First-principles data

Formula, Space group, Method, Surface energy of the lowest termination of the easiest face [J/m²], Work function of the lowest termination of the easiest face [eV]
CsTh6Al7Ge2Si9, Amm2, DFT-r2SCAN, 0.75, 2.68